Computed values

- manganese iron molybdenum oxide Mn2FeMoO6 (Pna2_1): r2SCAN+U magnetic moment 1.0 μB/formula unit
- calcium iron arsenide CaFe2As2 (P-3m1): HSE (remark: not the ground state) net magnetic moment 7.72 μB per formula unit